We ran r²SCAN on tetragonal Ca2NiAl4Si2 in No. 139 (remark: metallic, and in good metals electrons carry most of the heat) and found that its bulk over shear modulus is 1.40, its longitudinal sound speed is 7.02 km/s, its transverse sound speed is 4.25 km/s, its mean sound speed is 4.69 km/s, its Debye temperature is 527 K and its minimum lattice thermal conductivity is 1.2 W/(m K). When a (0 1 0)-oriented surface of orthorhombic Sr2GeO4 in No. 70 (t_film = 10.4 Å) is calculated with HISS, the surface ionization energy is 6.85 eV.